Calculated properties

Cs2NaAs3O9 in P21/c, monoclinic
functional: Boltzmann equation in r2SCAN
average frequency-normalised phonon linewidth at 300 K (Boltzmann transport, r2SCAN): 23.40 %

(100) orthorhombic CaFeO3 surface, 2 O termination above Ca
functional: r2SCAN
outward relaxation of surface O atoms relative to the slab center: -0.16 Å

V11W2 in R-3m, rhombohedral
functional: r2SCAN
volume: 13.9 Å3/atom

(101) Fe4Rh5Cu surface in P4/mmm, tetragonal, thickness t = 8.8 Å
functional: r2SCAN
average nearest-neighbor distance: 2.492 Å
film thickness t from the outermost nuclear positions: 7.978 Å
shortest nearest-neighbor distance: 2.415 Å

YScSe3 in Pnma, neutral Sc vacancy
functional: r2SCAN
net magnetic moment of the vacancy supercell relative to the pristine supercell: 0.00 Bohr magnetons

CuHg2InSe4 in Cm
functional: r2SCAN
softest optical mode frequency at q = 0 (negative if unstable): 20.78 cm-1

ScMoSbO6 in Cmmm
functional: r2SCAN+rVV10
theoretical density: 5.69 g/cm3
signed distance to the hull of all other phases (positive above): 74 meV atom⁻¹
E_coh per atom: 5.74 eV per atom

Sr2Ca6Au in Fm-3m, cubic
functional: r2SCAN
B0: 18 GPa

Li2CuCdF6 in C2/c
functional: r2SCAN+U
energy above the ground-state hull: 66 meV atom⁻¹
theoretical density: 4.20 g/cm3

Hf2ON2 in P1, triclinic
functional: r2SCAN
elastic constant C44: 109 GPa
elastic constant C55: 105 GPa
elastic constant C66: 106 GPa
elastic constant C14: -1.6 GPa
elastic constant C15: -2.6 GPa
elastic constant C16: -1.6 GPa

NiCuZn2 in Pmmn
functional: r2SCAN
magnitude of CQ(Cu): 6.73 MHz
highest ν_NQR(Cu): 3.74 MHz
main component Vzz of the EFG tensor at Zn: 0.98 ×10²¹ V/m²
asymmetry parameter η of the Zn EFG tensor: 0.34
magnitude of CQ(Zn): 2.90 MHz
highest ν_NQR(Zn): 0.851 MHz

CaLaTe2 in P63/mmc, hexagonal
functional: r2SCAN+rVV10
Ca–Te nearest-neighbor distance: 3.14 Å
La–Te nearest-neighbor distance: 3.28 Å

Na2LaPuS4 in P2/m, monoclinic
functional: r2SCAN
me*: 9.20 m_0

NaS2F2 in C2/m
functional: r2SCAN
softest optical mode frequency at q = 0 (negative if unstable): -92.66 cm-1

In2Ga3Sb2As3 in Imm2, orthorhombic
functional: MACE-MPA-0 (machine-learned potential)
softest optical mode frequency at q = 0 (negative if unstable): 41.37 cm-1

LaRh2Si2N in I4/mmm, tetragonal, +4.5% biaxial strain in (100), no Poisson relaxation
functional: HSE06
remark: without LO-TO splitting
highest Γ-point phonon frequency: 778 cm-1

amorphous Ge44Si23Se33
functional: r2SCAN+rVV10
remark: a learned potential made the glass; this method failed its lab check; its conductivities tend to be low
kAF (T = 300 K): 0.248 W/(m·K)
heat diffusivity at 300 K: 0.164 mm²/s

Pt(001) on La2SiO5(−101) (X1 oxyorthosilicate structure)
functional: r2SCAN+rVV10
remark: this method failed a lab check: a work of adhesion's change between two substrates
work of separation: 1.21 J/m²
Wad (capped at 2γ_metal): 1.21 J/m²
θc: 121 degrees

Ti8C5 in R-3m
functional: r2SCAN
theoretical density: 4.58 g/cm3
signed distance to the hull of all other phases (positive above): 21 meV atom⁻¹
E_coh per atom: 6.65 eV per atom
DOS at the Fermi level: 0.34 per eV per atom

(010) Cs5Rb10Cu15SbO4(AsO4)9 surface in Cm, monoclinic
functional: r2SCAN
valence band maximum below the vacuum level: 4.75 eV

Y6Au5Sn in Cmmm, orthorhombic
functional: r2SCAN
volume: 23.7 Å3/atom

WRu2Zn in Fm-3m, cubic
functional: r2SCAN
B0: 282 GPa

Ba(OH)Br in Pnma, (100) surface, ending in Br over O, from the bulk band edges
functional: r2SCAN
valence band maximum below the vacuum level: 7.13 eV

BaPd2P4 in I4/mmm, tetragonal
functional: r2SCAN
optical dielectric constant (real part, 633 nm): 4.1
imaginary dielectric function ε2(633 nm): 12